Computed values

Cs₂LiGaAs₂ in Pmma / HSE06+D3 / volume of the unit cell (12 atoms) 357.2 Å³ / volume per atom 29.77 Å³
Mg₃Y₃Hg₃Tl₂In in Imm2 / PET-MAD-S 1.6 (machine-learned potential) / volume of the unit cell 568.8 Å³ / number of formula units Z 2 / volume per atom 23.70 Å³